{"compound": "Ga2Pt2YCa", "space_group": "No. 164", "method": "r²SCAN", "states at the Fermi level [per eV per atom]": 0.55}
{"compound": "bixbyite In2O3", "space_group": "Ia-3", "system": "N on O's site next to interstitial H", "method": "HSE", "remark": "N_O–H_i(+6) is lower with its parts further apart; N_O–H_i(+6) may not be converged; the host may rearrange around N_O–H_i(+6); shallow levels aren't counted", "highest stable charge [e]": 6}